{"compound": "Rb2PaI5Br", "space_group": "I4mm", "method": "r²SCAN+rVV10 shifted to the HSE06 gap", "ordinary index n_o at 589 nm (E ⊥ c)": 1.89, "real part of the refractive index for E ∥ c at 589 nm": 1.87}
{"compound": "Ba2Ca2Sb2S", "space_group": "I4/mmm, tetragonal", "system": "hole-type charge carriers", "method": "r²SCAN with spin–orbit coupling", "remark": "The undoped crystal's own electrons and holes change the coefficient by 10 μV/K or more up to 10¹⁸ per cm³ at 900 K, and the second set's often at heavier doping and lower temperature too. Those values hang on the gap, and on giving electrons and holes the same relaxation time. r2SCAN usually makes a gap too narrow. HSE06 gives these bands a gap of 0.88 eV", "600 K Seebeck coefficient when doped to 1e+18 carriers per cubic centimeter [μV K⁻¹]": 544, "600 K Seebeck coefficient when doped to 1e+19 carriers per cubic centimeter [μV K⁻¹]": 352, "600 K Seebeck coefficient when doped to 1e+20 carriers per cubic centimeter [μV K⁻¹]": 174, "600 K Seebeck coefficient when doped to 1e+21 carriers per cubic centimeter [μV K⁻¹]": 44}
{"compound": "InGaZnO4", "space_group": "P2/m", "system": "W on In's site next to a vacancy of Ga, an ordered alloy", "method": "hybrid DFT (HSE06)", "remark": "W_In–v_Ga(0) can rearrange into a lower defect; W_In–v_Ga can rearrange into a lower defect", "net magnetic moment of the defect with charge 0 [μ_B]": 0}
{"compound": "cesium perchlorate", "space_group": "P4/nbm, tetragonal", "method": "DFT (r2SCAN)", "net magnetization [μ_B/atom]": 0.00}
{"compound": "InSb3Te6", "space_group": "P2_1/m, monoclinic", "method": "r²SCAN+rVV10", "theoretical E_g^dir [eV]": 0.45, "theoretical band gap with SOC [eV]": 0.17}
{"compound": "FePd4Ag", "space_group": "Pmmm, orthorhombic", "method": "DFT (r2SCAN)", "Bader partial charge averaged over Fe sites [e]": 0.77, "Bader partial charge averaged over Pd sites [e]": -0.22, "Bader partial charge averaged over Ag sites [e]": 0.12}
{"compound": "Hf3TiV2Si4Ge2", "space_group": "Pmm2, orthorhombic", "method": "optB86b-vdW", "remark": "doubtful: it includes the strain energy of another functional's geometry", "excess enthalpy over a mechanical mixture of Cmmm Ti2VSi2Ge and Cmmm Hf2VSi2Ge [meV per atom]": 8.246}
{"compound": "InMnF3", "space_group": "Ama2, orthorhombic", "system": "(100) facet, 6.1 Å slab", "method": "hybrid DFT (HSE06)", "remark": "not the ground state", "surface electron affinity [eV]": 2.24}
{"compound": "Rh3PtSn2", "space_group": "Pmc21", "method": "DFT (r2SCAN)", "ε_2 at 0.5 eV excluding the intraband (Drude) term": 67, "ε_2 at 0.75 eV excluding the intraband (Drude) term": 47, "ε_2 at 1 eV excluding the intraband (Drude) term": 36, "ε_2 at 1.25 eV excluding the intraband (Drude) term": 43, "ε_2 at 1.5 eV excluding the intraband (Drude) term": 31, "ε_2 at 2 eV excluding the intraband (Drude) term": 20}
{"compound": "C4H7InO5", "space_group": "Cmcm, orthorhombic", "method": "r²SCAN+rVV10", "remark": "has imaginary modes", "maximum imaginary frequency in the phonon spectrum (given as negative) [1/cm]": -199, "frequency of the highest phonon mode [1/cm]": 3845, "maximum longitudinal phonon frequency at the Gamma point [1/cm]": 3845}
{"compound": "α-Bi2O2(SeO3)", "space_group": "Aem2", "system": "Mg on Bi's site, site 4c at 0.38 0.25 0.47, in the growth that favours it most", "method": "r²SCAN+rVV10 with HSE06 band edges", "remark": "further charges may be stable", "defect formation energy at the valence band maximum (q = 0) [eV]": 1.93, "defect formation energy at the valence band maximum (q = -1) [eV]": 2.64}
{"compound": "CaNiPN", "space_group": "P4/nmm, tetragonal", "method": "DFT (r2SCAN)", "real part of the relative permittivity at 633 nm": 4.8, "imaginary part of the dielectric function at 633 nm": 1.5}
{"compound": "NaTl2Sc3F12", "space_group": "R-3m, rhombohedral", "method": "DFT (r2SCAN)", "per-atom electron population of the occupied F(2p) states": 5.6, "occupied F 2p band centre relative to the VBM [eV]": -2.23}
{"compound": "B11 TiAu", "system": "zinc on the titanium site, on 1 of 16 sublattice sites", "method": "MACE-MPA-0 (machine-learned potential)", "substitution energy [eV]": 0.92}
{"compound": "Pd5PbSb", "space_group": "P4/mmm", "method": "DFT (PBEsol)", "atomic volume [A^3/atom]": 17.4}
{"compound": "LiFe2Si", "space_group": "Fm-3m, cubic", "method": "MACE-MPA-0 (machine-learned potential)", "atomic volume [A^3/atom]": 10.8}
{"compound": "Sr2Br3Cl", "space_group": "C2/m", "method": "r²SCAN+rVV10", "Bader partial charge averaged over Sr sites [e]": 1.61, "Bader partial charge averaged over Br sites [e]": -0.80, "Bader partial charge averaged over Cl sites [e]": -0.84}
{"compound": "RbCON4H", "space_group": "P-1", "method": "DFT (r2SCAN)", "per-atom electron population of the occupied Rb(4p) states": 6.0, "occupied Rb 4p band centre relative to the VBM [eV]": -9.28, "per-atom electron population of the occupied C(2p) states": 1.9, "occupied C 2p band centre relative to the VBM [eV]": -6.45, "per-atom electron population of the occupied O(2p) states": 4.8, "occupied O 2p band centre relative to the VBM [eV]": -2.91}
{"compound": "MnNi15Al4", "space_group": "P4/mmm", "system": "(115) surface", "method": "DFT (r2SCAN)", "r²SCAN adsorption energy of H2O [eV]": -0.52, "r²SCAN adsorption energy of NH3 [eV]": -0.77, "H2O adsorption energy minus NH3 adsorption energy with the r2SCAN meta-GGA functional [eV]": 0.255}
{"compound": "SrCaPt3Zn", "space_group": "R3m", "system": "+1.5% uniaxial strain along [1-100]", "method": "DFT (r2SCAN)", "lattice parameter along the a axis [angstrom]": 5.682, "lattice parameter c [angstrom]": 12.51, "ρ_calc [g/cm3]": 11.20, "average nearest-neighbour interatomic distance [angstrom]": 2.783, "shortest Sr–neighbor distance in the first coordination shell [angstrom]": 3.091, "maximum distance from Sr to its first-shell neighbors [angstrom]": 3.442}
{"compound": "Mg2Zn17", "space_group": "R-3m, rhombohedral", "method": "DFT (r2SCAN)", "bare plasma frequency ω_pl [eV]": 6.01, "root-mean-square Fermi velocity [×10⁵ m/s]": 8.88, "electrical resistivity times electron MFP [×10⁻¹⁶ Ω m²]": 12.9, "minimum unscreened plasma frequency [eV]": 5.88, "plasma frequency along the direction where it is highest [eV]": 6.08, "resistivity × MFP along the best axis [×10⁻¹⁶ Ω m²]": 12.7}
{"compound": "Ta4Ru2N", "space_group": "Fd-3m, cubic", "method": "DFT (r2SCAN)", "bare conduction-electron plasma energy E_p [eV]": 2.03, "energy of the lowest plasmon mode [eV]": 22.92, "total solar absorptance of an opaque surface [%]": 40, "T_lum (film thickness 10 nm) [%]": 21, "interband ε_2 averaged over 800–2500 nm": 61}
{"compound": "SnNb3S6", "space_group": "P6322", "method": "r²SCAN with spin–orbit coupling", "remark": "The undoped crystal's own electrons and holes change the coefficient by 10 μV/K or more up to 10²¹ per cm³ at 300 K, up to 10²¹ at 600 K and up to 10²¹ at 900 K, and the second set's often at heavier doping and lower temperature too. Those values hang on the overlap, and on giving electrons and holes the same relaxation time. r2SCAN can close a real gap. HSE06 gives these bands no gap", "intrinsic carrier concentration at room temperature [per cm³]": 3e+21, "intrinsic carrier concentration at 600 K [per cm³]": 3e+21, "intrinsic carrier concentration at 900 K [per cm³]": 3e+21}
{"compound": "PbGeTe4", "space_group": "I422, tetragonal", "system": "ε_biax = -0.5% in the (001) plane", "method": "MACE-MPA-0 (machine-learned potential)", "strain energy per atom [meV per atom]": 0.334, "⟨σ_∥⟩ (tension positive) [GPa]": -0.345}